{"compound": "Ti5Fe4Sb4", "space_group": "R3m, #160", "method": "DFT (PBE)", "unit cell volume (hexagonal axes) [Å³]": 652.9, "number of atoms in the cell": 39}
{"compound": "Co", "space_group": "Fm-3m, #225", "method": "DFT (r2SCAN)", "unit cell volume [Å³]": 43.70, "number of atoms in the cell": 4}
{"compound": "LaPd4Zn", "space_group": "F-43m, #216", "method": "GAM", "unit cell volume (24 atoms) [Å³]": 465.2}
{"compound": "Na4PtO4", "space_group": "I4/m, #87", "method": "hybrid DFT (HSE06)", "unit cell volume (18 atoms) [Å³]": 241.3, "volume per atom [Å³]": 13.40}
{"compound": "CaPbF6", "space_group": "R-3, #148", "method": "DFT (r2SCAN)", "cell volume V (hexagonal axes) [Å³]": 299.9, "number of atoms in the cell": 24}
{"compound": "TiNiRh2", "space_group": "P42/mmc", "method": "DFT (r2SCAN)", "conventional cell volume (Z = 2) [Å³]": 105.1}
{"compound": "Hf3VMoC5", "space_group": "Cm, #8", "method": "hybrid DFT (HSE06)", "cell volume [Å³]": 223.8, "number of atoms in the cell": 20, "volume per atom [Å³]": 11.19}
{"compound": "SrCaVO4", "space_group": "I4mm, #107", "method": "SevenNet-0 (machine-learned potential)", "unit cell volume [Å³]": 182.8, "number of atoms in the cell": 14}
{"compound": "CdSe", "space_group": "P4/nmm, #129", "method": "r²SCAN+rVV10", "cell volume V [Å³]": 98.76, "number of formula units Z": 2}
{"compound": "Co2AlPb2", "space_group": "P-3m1, #164", "method": "DFT (PBEsol)", "cell volume V (5 atoms) [Å³]": 94.59}
{"compound": "La2GeI2", "space_group": "P-3m1, #164", "method": "r²SCAN+D4", "volume of the conventional unit cell [Å³]": 191.6, "number of formula units Z": 1, "volume per atom [Å³]": 38.31}
{"compound": "Zr20Sn13", "space_group": "P2/m, #10", "method": "DFT (r2SCAN)", "volume of the conventional unit cell (Z = 1) [Å³]": 750.8, "volume per atom [Å³]": 22.75}
{"compound": "TiMnCoGe", "space_group": "F-43m, #216", "method": "DFT (r2SCAN)", "unit cell volume (16 atoms) [Å³]": 192.0}
{"compound": "CsNbF3", "space_group": "Pm-3m, #221", "method": "DFT (r2SCAN)", "unit cell volume [Å³]": 83.79, "number of atoms in the cell": 5, "volume per atom [Å³]": 16.76}
{"compound": "Cd3HgSb4As4", "space_group": "R3m, #160", "method": "HISS", "conventional cell volume (hexagonal axes, 36 atoms) [Å³]": 914.4, "volume per atom [Å³]": 25.40}
{"compound": "W", "method": "MEAM (force field)", "cell volume [Å³]": 31.67, "number of atoms in the cell": 2, "volume per atom [Å³]": 15.84}